DFT results

compound  symmetry  case  functional  remark  result
Ni$_4$Au$_3$  No. 139  (0 0 1) surface plane, thickness t = 12.1 Å  PBEsol+DMFT  -  γ$_{el}$ 113.26 mJ/(mol K²)
a-SnO$_2$-GeO$_2$-In$_2$O$_3$ (molar ratio 65.6:26.9:7.5)  -  -  r2SCAN+rVV10  a learned potential made the glass  vibrational entropy at 300 K 2.32 k_B per atom; zero-point energy per atom 70.8 meV per atom